First-principles data

Calculations on C26H16N8O2 [P-1] with r2SCAN+rVV10 yield an average atomic basin volume of carbon from Bader analysis of 9.6 Å^3, an average atomic basin volume of hydrogen from Bader analysis of 5.6 Å^3, an average atomic basin volume of oxygen from Bader analysis of 17.6 Å^3 and an average atomic basin volume of nitrogen from Bader analysis of 18.1 Å^3. Calculations on PTe4Zr4 [C2/m] with r2SCAN+rVV10 yield a n(Te 5p) per atom summed over filled states of 4.4 and an occupied Te 5p band center relative to the Fermi level of -3.53 eV.